r2SCAN meta-GGA predicts that Na2PbPuS4 in P2/m has a m* of holes at 5° from the normal to (001) of 0.47 m_e, a hole effective mass along the b axis of 2.1 m_e and an effective hole mass along a direction 5° from the a axis of 4.5 m_e.
r2SCAN meta-GGA predicts that a defect pair of a N atom occupying an O lattice site and a Li atom occupying a Ga lattice site in monoclinic gallium sesquioxide (remark: Li_Ga–N_O(+5) has rearranged away from the named sites; the host may rearrange around Li_Ga–N_O(+5); Li_Ga–N_O(+5) may not be converged) has an ε(+5/+3) − E_v of -0.17 eV.
r2SCAN meta-GGA predicts that the titanium tantalum ruthenium boride TiTa2Ru5B2 in P4/mbm, No. 127 has a σ_abs/V for a small spherical nanoparticle in water at λ = 400–700 nm of 5.7 μm²/μm³ and a σ_abs/V for a small spherical nanoparticle in water at λ = 700–1350 nm of 1.6 μm²/μm³.
r2SCAN meta-GGA predicts that Pt2PdGe in Fmmm has a ΔH_f of -0.36 eV atom⁻¹.